When Dy on Li's site in LiMg4Os2H13 in P63/mmc is calculated with r2SCAN with HSE06 band edges (remark: further charges may be stable), the N_unpaired (excluding 4f, q = +2) is 0.00, the N_unpaired (excluding 4f, q = +1) is 1 and the N_unpaired (excluding 4f, q = -1) is 1.
We ran r2SCAN with HSE06 band edges on a Ho-on-Ga substitution (Ho_Ga) in ordered Ga0.25Al0.75N in Pmn2_1 and found that its N_unpaired (excluding 4f, q = +1) is 1 and its N_unpaired (excluding 4f, q = 0) is 0.00.
We ran r2SCAN+rVV10 with HSE06 band edges on a Pm-on-In substitution (Pm_In) in ordered In0.2Al0.8Sb in Imm2 and found that its N_unpaired (excluding 4f, q = 0) is 0.00 and its N_unpaired (excluding 4f, q = -1) is 1.
We ran r2SCAN with HSE06 band edges on a Ho-on-Y substitution (Ho_Y) in YZnPO in R-3m and found that its N_unpaired (excluding 4f, q = 0) is 0.00 and its N_unpaired (excluding 4f, q = -1) is 1.
We ran r2SCAN with HSE06 band edges on interstitial Pr in PrBO3 in Pnma and found that its N_unpaired (excluding 4f, q = -3) is 0.00.
We ran r2SCAN with HSE06 band edges on a Dy-on-Ba substitution (Dy_Ba) in Ba2GaNbO6 in Fm-3m (remark: further charges may be stable) and found that its N_unpaired (excluding 4f, q = +1) is 0.00 and its N_unpaired (excluding 4f, q = 0) is 1.